DFT results

Task: estimate the r2SCAN+DMFT at 600 K with a fixed double counting, paramagnetic, with an assumed rate for phonons result for β-NiMn.
Answer: paramagnetic ρ_DMFT(600 K) 105 μΩ-cm